Calculations on TiCoGe in P-62m with WC yield a calculated energy gap of 0.0 eV.
Calculations on ScTaS4 in C2/m with DFT-HSE06 yield a calculated energy gap of 0.7 eV.